First-principles data

formula, symmetry, case, theory, remark, result
defect chalcopyrite zinc gallium selenide, -, gallium antisite on the zinc site (GaZn), r2SCAN with HSE06 band edges, -, (+/0) CTL above the VBM 2.40 eV; (+/0) CTL below the CBM 0.12 eV; (0/-) CTL above the VBM 2.43 eV; (0/-) CTL below the CBM 0.09 eV
theta-Al2O3, C2/m, Mg on Al's site next to a vacancy of Al, PBE0, Mg_Al–v_Al(+2) can rearrange into a lower defect; the host may rearrange around Mg_Al–v_Al(+2); the host may rearrange around Mg_Al–v_Al(+1); Mg_Al–v_Al can rearrange into a lower defect, (2+/+) CTL above the VBM 0.64 eV
β-boron oxide, -, boron-site vacancy (VB), HSE06, -, (2+/+) CTL above the VBM 0.54 eV; (2+/+) CTL below the CBM 10.10 eV; (+/0) CTL above the VBM 1.50 eV; (+/0) CTL below the CBM 9.14 eV; (0/2-) CTL above the VBM 2.36 eV; (0/2-) CTL below the CBM 8.27 eV
cubic Y2O3, Ia-3, Hf on Y's site next to interstitial H, r2SCAN, at or just beyond a band edge in HSE06, (-/2-) CTL above the VBM 5.07 eV
scandium tungsten nitride (ScWN3), No. 11, niobium atom occupying a tungsten lattice site (NbW), DD-RSH-CAM, -, (3+/-) CTL above the VBM 0.96 eV; (3+/-) CTL below the CBM 1.94 eV
silver magnesium gallium sulfide (AgMg2GaS4), No. 121, magnesium-site vacancy (VMg), r2SCAN with HSE06 band edges, -, (-/2-) CTL above the VBM 1.58 eV; (-/2-) CTL below the CBM 1.69 eV
SrTe3O8, No. 84, tellurium-site vacancy (VTe), HSE06, -, (-/2-) CTL above the VBM 1.55 eV; (-/2-) CTL below the CBM 2.17 eV; (2-/4-) CTL above the VBM 1.66 eV; (2-/4-) CTL below the CBM 2.06 eV
brannerite-type CdV2O6, C2/m, interstitial H, HSE06, -, (+/0) CTL above the VBM 2.06 eV; (+/0) CTL below the CBM 1.63 eV
HfTiO4, I-4m2, "O vacancy, site 4e at 0 0 0.21", DD-RSH-CAM, "further charges may be stable; By its imaginary polar vibration the perfect crystal would distort at 0 K, and these numbers are for the undistorted form", (2+/+) CTL above the VBM 3.86 eV
3R-MoSe2, R3m, Nb on Mo's site, r2SCAN+rVV10 with HSE06 band edges, -, (0/-) CTL above the VBM 0.08 eV; (0/-) CTL below the CBM 1.33 eV
Tb3WO6(BO3), P63, Mg on Tb's site, HSE06, 4f levels left out, (+/-) CTL above the VBM 1.25 eV; (+/-) CTL below the CBM 3.62 eV
beta-Ga2O3, C2/m, "As on Ga's site, site 4i at 0.34 0 0.19", DD-RSH-CAM, further charges may be stable, (2+/0) CTL above the VBM 4.09 eV; (2+/0) CTL below the CBM 1.64 eV